First-principles data

* NaSrAlF6 (Pna21, orthorhombic): r2SCAN meta-GGA distance to the convex hull 0.0 meV atom⁻¹, atomisation energy per atom 5.14 eV per atom, mass density 3.70 g/cm³
* SrCa2O3 (P-3m1): DFT (PBEsol) lowest optical phonon frequency at Γ (imaginary shown as negative) 118.5 1/cm, mean high-frequency relative permittivity 3.886, polarization-averaged long-wavelength refractive index 1.971, Δn (ne − no) 0.002
* AgBiTeSe (F-43m): r2SCAN+rVV10 atomic volume 26.7 Å^3/atom
* MgScCu2 (P63/mmc, hexagonal), lattice fixed to that of MgLaCu2: r2SCAN meta-GGA (remark: doubtful: it relaxed to a cell whose proportions differ from the given one's by over 8%) density of states N(E) averaged over approximately EF ± 0.2 eV 0.720 states/eV per atom
* Cr4SnS8 (F-43m, cubic): DFT (PBEsol) density of states N(E) averaged over approximately EF ± 0.4 eV 0.318 states/eV per atom, spin polarization near the Fermi level 66.40 %, G_VRH 23.69 GPa, Young's modulus (Voigt–Reuss–Hill average) 62.99 GPa, elastic stiffness constant C11 83.49 GPa, elastic stiffness constant C12 50.53 GPa
* TmRuGe (Pnma, orthorhombic): r2SCAN meta-GGA (remark: metallic, and in good metals electrons carry most of the heat) κe (Wiedemann–Franz, 300 K) 11 W/(m K), K/μ 2.65, compressional wave velocity 4.47 km s⁻¹, transverse sound velocity 2.24 km s⁻¹, mean sound speed 2.51 km s⁻¹, Debye temperature 286 K, lower limit of lattice thermal conductivity 0.73 W/(m K)
* zinc monosulfide (ZnS), Ta(i) diffusion, zinc-blende, net charge +4, unpaired electrons: 1: RPA+ on HSE06's orbitals (remark: In r2SCAN a form with the displaced host atom further from the guest, or the host further rearranged, lies up to 0.2 eV below the lowest compact form; r2SCAN's value in the smaller cell, where this and the later corrections are taken, differs from the larger cell's by 0.21 eV; this method missed its lab check) three-dimensional diffusion barrier 1.01 eV
* In3Se (R-3m, rhombohedral): r2SCAN+rVV10 avg. Bader vol. (In) 25.4 Å^3, avg. Bader vol. (Se) 28.3 Å^3
* C36H42O2 (P-1, triclinic): r2SCAN+rVV10 principal EFG component Vzz at the O site 16.9 ×10²¹ V/m², asymmetry parameter of the electric field gradient at O 0.48, abs(CQ) for O 10.4 MHz, highest O NQR frequency 3.01 MHz
* PdNi2In (P4/mmm, tetragonal), biaxially strained by +2% in the (001) plane, cell otherwise fixed: CHGNet 0.3.0 (machine-learned potential) elastic strain energy 12.22 meV atom⁻¹, mean in-plane stress σ∥ (positive = tensile) 6.584 GPa
* Ca2IrZn6 (P-3m1, trigonal): r2SCAN meta-GGA first-neighbor distance r(Ir–Zn) 2.58 Å, first-neighbor distance r(Ca–Zn) 3.02 Å
* AgI3O8 (Pnc2, orthorhombic), F dopant on an O site, equilibrated with the material's decomposition phases, lattice site 4c (0.08, 0.25, 0.41): r2SCAN with HSE06 band edges defect formation energy at the valence band maximum (q = +1) -0.92 eV, defect formation energy at the valence band maximum (q = 0) 1.23 eV, defect formation energy at the valence band maximum (q = -1) 2.90 eV
* Ge2Si3Se5 (P-1): r2SCAN meta-GGA atomic volume 25.4 Å^3/atom
* La2Pt4GaAl3 (P-4m2, tetragonal): r2SCAN meta-GGA (remark: elastically unstable) elastic stiffness constant C11 162 GPa, elastic stiffness constant C12 87.2 GPa, elastic stiffness constant C13 119 GPa, elastic stiffness constant C33 157 GPa, elastic stiffness constant C44 40.6 GPa, elastic stiffness constant C66 -11.4 GPa
* Ti4Ir5Zn (P4/mmm): r2SCAN meta-GGA 400–700 nm absorption cross section per volume of a sphere in water in the small-particle limit 9.2 μm²/μm³, 700–1350 nm absorption cross section per volume of a sphere in water in the small-particle limit 4.1 μm²/μm³
* NbPd5Si (P4/mmm, tetragonal): r2SCAN meta-GGA mass density 10.14 g/cm³, average nearest-neighbour interatomic distance 2.546 Å, length of lattice vector a 3.942 Å, lattice constant c 6.885 Å, average Nb-site bond length (12 nearest neighbors) 2.796 Å
* Ba9Ge4O (I4/m), (100) surface, ending in BaO over Ge, from the bulk band edges: r2SCAN meta-GGA conduction band minimum below the vacuum level 2.01 eV
* NaAuUSe3 (Cmcm): r2SCAN+rVV10 DOS-weighted average of E − E_VBM over occupied Se 4p states -2.89 eV
* Nb6PtSn (Pm-3, cubic): r2SCAN meta-GGA enthalpy of formation -0.30 eV per atom
* monoclinic BiVO4 (110)/trigonal Ho2O2Se (0001) heterointerface: r2SCAN+rVV10 with HSE06 band edges (remark: 4f levels left out) valence-band offset (BiVO4 minus Ho2O2Se) -2.09 eV, conduction-band offset (BiVO4 minus Ho2O2Se) -1.91 eV
* baddeleyite-type hafnium(IV) oxide, La–Ca complex (La(Hf)–Ca(Hf)): HSE06 hybrid DFT (remark: shallow levels aren't counted) minimum stable defect charge q -3 e
* Ga6Te4SeS, neutral S-on-Te antisite (site 4 of 4) in a sheet, 60-atom host supercell: DFT (PBEsol) (remark: doubtful) conduction band minimum below the vacuum level 3.79 eV
* ZnCdSn3O8 (Cm, monoclinic), +1% axial strain in the [010] direction: DFT (PBEsol) (remark: without LO-TO splitting) highest Γ-point phonon frequency 645 1/cm
* NaPO3NH3 (P63), O on N's site, in equilibrium with the phases into which the crystal would decompose: r2SCAN with HSE06 band edges defect formation energy at the valence band maximum (q = +1) -1.95 eV, defect formation energy at the valence band maximum (q = -1) 5.64 eV
* LaGaOS2 (Pbcm, orthorhombic): r2SCAN meta-GGA ω_max 703 1/cm, ωLO,max at Γ 703 1/cm, average phonon frequency ⟨ω⟩ 247 1/cm, ΘD from the first moment of the phonon DOS 474 K, widest gap in the phonon density of states 76 1/cm, ZPVE 46.0 meV atom⁻¹
* Heusler Pd2MnGe (Fm-3m): r2SCAN+SOC spin magnetization μ₀M 0.87 T [observed: saturation moment per atom 0.8 μB (L21, spontaneous magnetisation at 4.2 or 5 K)]
* Ag2ScAsSe4 (Imma, orthorhombic): r2SCAN meta-GGA (remark: has imaginary modes) frequency of the most unstable phonon mode -107 1/cm
* Co2Ni2Ir (C2/m): r2SCAN meta-GGA plasma energy ħω_p 5.05 eV, vF,rms 3.76 ×10⁵ m/s, product of electrical resistivity ρ and carrier mean free path λ 8.88 ×10⁻¹⁶ Ω m², minimum plasma energy ħω_p 4.87 eV, maximum plasma frequency 5.14 eV, resistivity × MFP along the best axis 7.83 ×10⁻¹⁶ Ω m²
* Al4Ge3 (I-4m2, tetragonal): r2SCAN meta-GGA atomic volume 21.8 Å^3/atom
* Y2GeWO8 (I-4): r2SCAN meta-GGA avg. Bader vol. (Y) 11.8 Å^3, avg. Bader vol. (Ge) 7.2 Å^3, avg. Bader vol. (W) 9.5 Å^3, avg. Bader vol. (O) 12.9 Å^3
* C2H6ClN5 (P212121, orthorhombic): HSE06 hybrid DFT theoretical minimum direct band gap 5.14 eV, theoretical band gap including spin-orbit coupling 5.06 eV
* a-HfO2–crystalline Ti3WN4 interface: r2SCAN meta-GGA (remark: a learned potential made the glass) Φm of the separated electrode 3.051 eV, work of separation W_sep without relaxation 1.862 J/m2